Compound & Space group & Theory & Remark & ΔE$_{f}$ [eV/atom] \\
\hline
hexagonal Cr$_{4}$GaN$_{2}$Sn & P-6m2 & r2SCAN & - & -0.33 \\
tetragonal In$_{3}$Pd$_{12}$Pt & P4/mmm & r2SCAN & - & -0.37 \\
tetragonal Al$_{6}$Co$_{3}$NiTi$_{2}$ & I4mm & LDA & doubtful: it includes the strain energy of another functional's geometry & -0.59 \\
cubic C$_{4}$NbV$_{3}$ & Pm-3m & RPA@r2SCAN & doubtful: it includes the strain energy of another functional's geometry & -0.46 \\
monoclinic Co$_{2}$NiRhRu & Cm & PET-OMat-S (machine-learned potential) & - & 0.10 \\
VMoSi4 & C2/m & HSE06 & - & -0.50 \\
trigonal CsLiTe$_{2}$Zn & P3m1 & r2SCAN & - & -0.98 \\
monoclinic C$_{22}$Cl$_{14}$ & C2/m & SCAN+rVV10 & doubtful: it includes the strain energy of another functional's geometry & 0.02 \\
orthorhombic IrSi$_{2}$ & Cmce & PET-OMat-S (machine-learned potential) & - & -0.46 \\
rhombohedral Co$_{3}$Ge$_{3}$IrSb$_{6}$Se$_{3}$ & R-3 & r2SCAN+rVV10 & - & -0.24 \\
BaAlF5 & C2/c & r2SCAN & - & -4.02 \\
orthorhombic Bi$_{4}$LaY$_{3}$ & Cmmm & r2SCAN+rVV10 & - & -1.17 \\
monoclinic Ge$_{4}$MoNb & C2/m & HSE06 & - & -0.25 \\
B3 BeSe & - & r2SCAN & - & -0.94 \\
orthorhombic AgCaLaPt & Amm2 & r2SCAN & - & -0.75 \\
monoclinic CeO$_{5}$RbV & C2/c & r2SCAN & - & -2.93 \\
orthorhombic BaBrTe & Immm & HSE06 & - & -1.94 \\
V2Pd6Au & Fmmm & r2SCAN & - & -0.24 \\
tetragonal Pt$_{4}$Sc$_{3}$Zn & P4/mmm & r2SCAN & - & -1.16 \\
hexagonal LaP$_{3}$O$_{9}$·3H$_{2}$O & P-6 & r2SCAN+rVV10 & - & -2.07 \\
orthorhombic Ga$_{2}$O$_{4}$Sn & Ama2 & HSE06 & - & -1.71 \\
orthorhombic AlCa$_{3}$In & Cmcm & r2SCAN & - & -0.32 \\
TlAg3Br6Cl2 & C2/m & r2SCAN+rVV10 & - & -0.47 \\
orthorhombic Br$_{2}$I$_{2}$K$_{2}$Te & Amm2 & HSE06 & - & -1.14 \\
monoclinic Al$_{6}$Ti & C2/m & HSE06 & - & -0.11 \\
rhombohedral Ag$_{7}$Cu & R-3m & r2SCAN & - & 0.04 \\
orthorhombic LaTi$_{3}$ & Cmmm & LDA & doubtful: it includes the strain energy of another functional's geometry & 0.30 \\
monoclinic La$_{7}$Mg$_{3}$Rh$_{2}$ & Cm & r2SCAN & - & -0.38 \\
cubic K$_{6}$Na$_{14}$Tl$_{18}$Zn & Pm-3 & r2SCAN & - & -0.19 \\
tetragonal Fe$_{2}$P$_{2}$Zr & I4/mmm & r2SCAN & - & -0.79 \\
monoclinic Cu$_{2}$HgIn$_{2}$S$_{5}$ & Cm & r2SCAN & - & -0.55 \\
Sc4IrAg3 & P4/mmm & r2SCAN & - & -0.48 \\